Simulation summary

Bi2SmO4Br (P4/mmm) (T = 600 K) was studied in r2SCAN, where its cubic anharmonicity of the forces at classical thermal amplitudes as a percentage of the harmonic term equals 22, its 100 × τ_4ph⁻¹/τ_total⁻¹ for heat-carrying modes equals 19 and its coherence contribution to lattice thermal conductivity in percent equals 10.
calcite-type vanadium borate (R-3c) (T = 300 K) was studied in r2SCAN+U, where its cubic anharmonicity of the forces at classical thermal amplitudes as a percentage of the harmonic term equals 12, its 100 × τ_4ph⁻¹/τ_total⁻¹ for heat-carrying modes equals 3 and its coherence contribution to lattice thermal conductivity in percent equals 1.
Within r2SCAN, Y3O3S (R-3) (T = 300 K) is found to have a cubic anharmonicity of the forces at classical thermal amplitudes as a percentage of the harmonic term of 14, a 100 × τ_4ph⁻¹/τ_total⁻¹ for heat-carrying modes of 3 and a coherence contribution to lattice thermal conductivity in percent of 2.
praseodymium oxysulfide (P-3m1) (T = 600 K) was studied in r2SCAN, where its cubic anharmonicity of the forces at classical thermal amplitudes as a percentage of the harmonic term equals 21, its 100 × τ_4ph⁻¹/τ_total⁻¹ for heat-carrying modes equals 8 and its coherence contribution to lattice thermal conductivity in percent equals 2.